CaSbSe₂F [P4/nmm], (001)-oriented surface, Se-terminated, with Sb beneath; r2SCAN+rVV10; Se surface-atom displacement along the outward normal, referenced to the slab center 0.00 angstrom
AgRu₂(P₂O₇)₂ [P1̄], (010)-oriented surface, terminated by half a layer of AgRu, with O beneath; r²SCAN; Ag surface-atom displacement along the outward normal, referenced to the slab center -0.05 angstrom; Ru surface-atom displacement along the outward normal, referenced to the slab center -0.91 angstrom
BiPS4 [Ibca], (011) surface, ending in 2 S over BiS3; r2SCAN+rVV10; S surface-atom displacement along the outward normal, referenced to the slab center 0.12 angstrom
Y₆IrO₁₂ [R3̄], (112̄0)-oriented surface, Y-terminated, with O beneath; r²SCAN; Y surface-atom displacement along the outward normal, referenced to the slab center -0.24 angstrom
Sc₄BBi₂ [I4/mmm], (101)-oriented surface, terminated by half a layer of Sc, with Bi beneath; r²SCAN; Sc surface-atom displacement along the outward normal, referenced to the slab center -0.07 angstrom
BiInSe₂ [C2/m], (001)-oriented surface, terminated by half a layer of In, with Se beneath; r2SCAN+rVV10; In surface-atom displacement along the outward normal, referenced to the slab center -1.13 angstrom
Cs₃In₂Br₉ [P6₃/mmc], (101̄1)-oriented surface, terminated by Br (out of CsBr), with Cs (out of CsBr) and Cs₂Br₆ beneath; r2SCAN+rVV10; Br surface-atom displacement along the outward normal, referenced to the slab center 0.04 angstrom
double perovskite Ba₂InSbO₆, (110)-oriented surface, terminated by 2 O, with Ba₂InSbO₂ beneath; r²SCAN; O surface-atom displacement along the outward normal, referenced to the slab center -0.16 angstrom
Th₂O(PO₄)₂ [Cmce], (100)-oriented surface, terminated by 2 O, with Th₂O₅P₂ beneath; r²SCAN; O surface-atom displacement along the outward normal, referenced to the slab center -0.08 angstrom
CsCl-type IrGa [Pm-3m], (111) surface, ending in half a plane of Ga over Ir; r²SCAN; Ga surface-atom displacement along the outward normal, referenced to the slab center -0.18 angstrom
SrSiO₃ [P2₁2₁2₁], (010)-oriented surface, O-terminated, with O beneath; r²SCAN; O surface-atom displacement along the outward normal, referenced to the slab center -0.44 angstrom
ScIr₃B₂ [P6/mmm], (101̄0)-oriented surface, terminated by half a layer of ScIr, with B beneath; r²SCAN; Sc surface-atom displacement along the outward normal, referenced to the slab center -0.41 angstrom; Ir surface-atom displacement along the outward normal, referenced to the slab center 0.01 angstrom
Ba₂SrIrO₆ [C2/m], (001)-oriented surface, terminated by half a layer of Sr, with O beneath; r²SCAN; Sr surface-atom displacement along the outward normal, referenced to the slab center -0.09 angstrom
Sc5HfN4 [C2/m], (001) surface, ending in half a plane of Sc over Sc and N; r²SCAN; Sc surface-atom displacement along the outward normal, referenced to the slab center -0.17 angstrom
CaLa₂MoO₆ [P2₁/c], (010)-oriented surface, O-terminated, with O and LaO beneath; r2SCAN+U; O surface-atom displacement along the outward normal, referenced to the slab center -0.42 angstrom
K₃Pt₂O₄ [Cmcm], (110)-oriented surface, terminated by 2 K, with KO₂ beneath; r²SCAN; K surface-atom displacement along the outward normal, referenced to the slab center -0.10 angstrom